DFT results

We ran PBEsol+SOC on 1T-NiTe2 (P-3m1) and found that its root mean square Fermi speed is 0.65 ×10⁶ m/s, its coupling weighted logarithmic mean phonon energy is 12 meV, its coupling weighted root mean square phonon energy is 14 meV, its lambda times mean square phonon energy is 80 meV², its phonon energy below which half of lambda lies is 12 meV and its highest phonon energy is 28 meV.